Simulation summary

Calculations on Cu₂Zn₃(AsO₄)₄ [#1] with r2SCAN yield a C44 of 27.7 GPa, a C55 of 38.9 GPa, a C66 of 22.8 GPa, a C14 of 3.3 GPa, a C15 of -13.2 GPa and a C16 of 6.1 GPa.
With r2SCAN, we obtain for the Y-Mg-Ag compound Y₃Mg₂Ag [#123] a mean Bader basin volume V_Bader of Y of 21.4 Å3, a mean Bader basin volume V_Bader of Mg of 29.6 Å3 and a mean Bader basin volume V_Bader of Ag of 34.4 Å3.
With HSE06, we obtain for lithium zinc germanide (LiZnGe) [#216] an elastic stiffness coefficient c44 of 2.54 GPa, a ν_H of 0.469, a longitudinal wave velocity of the polycrystalline aggregate of 3.201 km s⁻¹, a polycrystalline shear wave velocity of 0.774 km s⁻¹ and a Debye characteristic temperature from elastic data of 103.3 K.
With LDA, we obtain for the Ni-Cu-Ga compound Ni₂CuGa₃ [#164] (on the lattice of Ni2CuAl3) a theoretical electronic band gap of 0.00 eV.
Calculations on zinc aluminum tantalum sulfide (ZnAl₂TaS₆) [#10] with r²SCAN+rVV10 (remark: the magnetic order is undecided) yield a maximum local magnetic moment of 0.18 Bohr magnetons, a magnetic polarization J of 0.01 T, a modulus of the electron spin polarization P(E_F) of 26 % and a ferromagnetic stabilization energy relative to the lowest competing magnetic order of 0.0 meV per magnetic atom.
With r2SCAN, we obtain for the Mn-Pt-Zn compound Mn₃Pt₄Zn [#47] a magnitude of the spin contribution to the manganese magnetic moment in the presence of SOC of 4.04 Bohr magnetons and a total spin mag. moment incl. SO coupling of 4.79 μB per formula unit.
With r2SCAN, we obtain for the Li-Co-Al compound LiCo₅Al₆ [#65] an intraband plasma frequency of 4.06 eV, a r.m.s. Fermi speed of 4.68 ×10⁵ m/s, a product of resistivity and mean free path of 14.5 ×10⁻¹⁶ Ω m², a smallest principal plasma frequency of 2.67 eV, a ħω_p (max) of 4.98 eV and a ρλ product along the best axis of 9.83 ×10⁻¹⁶ Ω m².
Calculations on gadolinium copper oxide (GdCu₂O₄) [#15] (at 300 K) with r2SCAN yield a lattice thermal conductivity κ_L of 14 W/m-K, a phonon thermal conductivity of the isotopically pure crystal of 14 W/m-K, a κ_ph with boundary scattering for 100 nm grains of 7.5 W/m-K, a thermal diffusivity due to phonons of 4.9 mm²/s, a C_V of 2.93 MJ/(m³ K) and an anharmonic phonon line width in % of frequency (heat-capacity-weighted average) of 0.97.
Calculations on cesium strontium vanadium oxide (CsSrVO₄) [#11] with r2SCAN (remark: elastically unstable) yield a C46 of -2.5 GPa.
With r2SCAN, we obtain for the U-Ni-Sn compound U₃Ni₃Sn₄ [#220] a U 6d PDOS at E_F (states/eV/U atom) of 0.45, a U 5f PDOS at E_F (states/eV/U atom) of 1.67, a Ni 3d PDOS at E_F (states/eV/Ni atom) of 0.51, a Sn 5s PDOS at E_F (states/eV/Sn atom) of 0.022 and a Sn 5p PDOS at E_F (states/eV/Sn atom) of 0.32.
With r²SCAN+rVV10 with HSE06 band edges, we obtain for the BiCuS₂(001) [Pnma]/InSbS₃(001) [Pnma] interface a band offset VBM(BiCuS₂) − VBM(InSbS₃) of 0.67 eV.
Calculations on a (100)-oriented surface of half-Heusler ZrNiSb (no spin) with r2SCAN yield a vacuum work function of 3.94 eV.
Calculations on the Pt-Ga compound Pt₅Ga₃ [#55] (-2% uniaxial strain along [001]) with r2SCAN yield a d_max from Ga to its first coordination shell of 3.100 Å and a mean lateral strain ε_lat of 0.937 %.
With r2SCAN, we obtain for the Ta-Cu-Zn compound TaCu₂Zn [#99] a bandwidth of hyperbolic dispersion of 0.00 eV and an average interband ε₂ between 800 and 2500 nm of 35.
With r²SCAN+rVV10 with HSE06 band edges, we obtain for molybdenum-site rhenium in W₂MoSe₂S₄ [#187] (in the growth that favours it most) a formation energy ΔE_f with the Fermi level at the center of the bandgap of 0.32 eV.
With LDA, we obtain for a (100)-oriented surface of InBi (indium monobismuthide) [#87] (12.0 Å film) a vacuum work function of 4.23 eV.